* NpBr3 (P63/m): r²SCAN+rVV10 heat capacity Cv at 50 K 49.6 J/(mol K), heat capacity Cv at 100 K 81.2 J/(mol K), heat capacity Cv at 200 K 94.4 J/(mol K), heat capacity Cv at 298 K 97.2 J/(mol K), heat capacity Cv at 600 K 99.2 J/(mol K), heat capacity Cv at 1000 K 99.6 J/(mol K)
* CaAlAsO (P63mc): DFT-r2SCAN heat capacity Cv at 50 K 15.6 J/(mol K), heat capacity Cv at 100 K 42.4 J/(mol K), heat capacity Cv at 200 K 72.0 J/(mol K), heat capacity Cv at 298 K 84.4 J/(mol K), heat capacity Cv at 600 K 95.2 J/(mol K), heat capacity Cv at 1000 K 98.0 J/(mol K)
* CaSiN2 (Pbca): DFT-r2SCAN heat capacity Cv at 50 K 7.6 J/(mol K), heat capacity Cv at 100 K 23.2 J/(mol K), heat capacity Cv at 200 K 49.2 J/(mol K), heat capacity Cv at 298 K 66.0 J/(mol K), heat capacity Cv at 600 K 87.6 J/(mol K), heat capacity Cv at 1000 K 94.8 J/(mol K)
* SrNiOS (P4/nmm): DFT-r2SCAN heat capacity Cv at 50 K 22.4 J/(mol K), heat capacity Cv at 100 K 51.6 J/(mol K), heat capacity Cv at 200 K 80.4 J/(mol K), heat capacity Cv at 298 K 90.0 J/(mol K), heat capacity Cv at 600 K 97.2 J/(mol K), heat capacity Cv at 1000 K 98.8 J/(mol K)